Calculated properties

Within r²SCAN+U, CaCr2(P2O7)2 (space group No. 1) is found to have a Vzz(Ca) of 2.84 ×10²¹ V/m², a calcium electric field gradient (EFG) asymmetry parameter of 0.98, a magnitude of CQ(Ca) of 2.80 MHz and a highest pure quadrupole resonance frequency of calcium of 0.538 MHz.